[r2SCAN] Nb3AsSe3 (P6_3/m, #176): energy of formation = -0.96 eV per atom
[r2SCAN+rVV10] ScCl3 (R-3, #148), without spin polarization: energy of formation = -2.51 eV per atom [experiment: ScCl3 (R-3): formation enthalpy = -922 kJ/mol (298 K)]
[r2SCAN+rVV10] KBa4BiP2 (I4/mcm, #140): energy of formation = -1.11 eV per atom
[HSE06] CuScTe2 (P3m1): energy of formation = -0.96 eV per atom